- Ti8ON7 [Fm-3m]: r²SCAN with the coupling to phonons Sommerfeld constant from r2SCAN with any spin-orbit coupling correction included 24.03 mJ/(mol K²)
- GaBa [R-3m], [11-20] axis strained uniaxially by -1.5%: r2SCAN length of lattice vector c 27.60 angstrom, theoretical density 4.409 g/cm³, average nearest-neighbor distance ⟨dNN⟩ 3.013 angstrom, shortest Ba–neighbor distance in the first coordination shell 3.482 angstrom, longest Ba–X distance (X = first-shell neighbor) 3.521 angstrom, average strain perpendicular to the loading direction 0.215 %
- Np2BaCs2S7 [I4/mmm]: r²SCAN+rVV10 shifted to the HSE06 gap calculated onset–gap separation (E_onset − E_gap) 0.00 eV, absorption threshold for vertical transitions at α = 10 μm⁻¹ 1.42 eV, direct absorption coefficient at 589 nm 14 per μm, ideal solar cell efficiency η (thickness L = 0.5 μm, direct absorption) 32.8 %
- Ru4Co3Ta [P-6m2]: r2SCAN bulk modulus K 232 GPa
- RuLa2B10 [Pbam]: r2SCAN shear elastic modulus 146 GPa, Young's modulus E 347 GPa, Poisson ratio 0.19, theoretical density 5.70 g/cm³, bulk modulus B 186 GPa, universal elastic anisotropy index 0.35
- CaMgGe2O6 [C2/c], F on O's site, site 8f at 0.14 0.26 0.66, in the growth that favours it most: r²SCAN with HSE06 band edges midgap formation energy 0.28 eV
- SnCuCa [P4/nmm]: HISS electronic DOS in a window of about ±0.2 eV centered on the Fermi energy 0.416 states/eV per atom
- amorphous Ge7Se68S25 (at.%): r²SCAN+rVV10 (remark: a learned potential made the glass; this method failed its lab check; its conductivities tend to be low) Allen–Feldman thermal conductivity κAF at T = 100 K 0.119 W m⁻¹ K⁻¹, Allen–Feldman thermal conductivity κAF at T = 150 K 0.124 W m⁻¹ K⁻¹, Allen–Feldman thermal conductivity κAF at T = 200 K 0.126 W m⁻¹ K⁻¹, Allen–Feldman thermal conductivity κAF at T = 250 K 0.127 W m⁻¹ K⁻¹, Allen–Feldman thermal conductivity κAF at T = 400 K 0.128 W m⁻¹ K⁻¹, Allen–Feldman thermal conductivity κAF at T = 500 K 0.128 W m⁻¹ K⁻¹
- Mg2PdO4 [Imma], holes: HSE06 + SOC maximum power factor per unit relaxation time (PF/τ) at room temperature 15 ×10¹⁰ W/(m K² s), maximum power factor per unit relaxation time (PF/τ) at 600 K 34 ×10¹⁰ W/(m K² s), maximum power factor per unit relaxation time (PF/τ) at 900 K 47 ×10¹⁰ W/(m K² s)
- Nb3Ta2Ti3 [Immm]: r2SCAN (remark: metallic, and in good metals electrons carry most of the heat) K/G 6.75, longitudinal elastic wave velocity (vl) 4.14 km/s, transverse acoustic velocity 1.46 km/s, mean sound velocity vm 1.66 km/s, θ_Debye 189 K, lower limit of lattice thermal conductivity 0.58 W m⁻¹ K⁻¹
- stannite ZnCu2SiTe4, temperature: 300: Boltzmann equation in r²SCAN+rVV10 direction-averaged lattice contribution to the thermal conductivity at room temperature from Boltzmann transport theory at the r2SCAN level 9.38 W m⁻¹ K⁻¹, 300 K lattice thermal conductivity (LTC) in the lowest-κ direction from r2SCAN Boltzmann transport calculations 8.04 W m⁻¹ K⁻¹, highest-to-lowest directional ratio of lattice thermal conductivity κl at room temperature obtained by solving the BTE with r2SCAN force constants 1.25, r2SCAN BTE mode-averaged phonon linewidth normalized by frequency at room temperature 1.04 %, fraction of the phonon thermal conductivity carried by interband tunneling at room temperature (r2SCAN BTE) 1.03 %
- MoTi2Zr [P4/mmm]: r2SCAN electronic DOS in a window of about ±0.2 eV centered on the Fermi energy 1.524 states/eV per atom, average vF 2.867 10⁵ m/s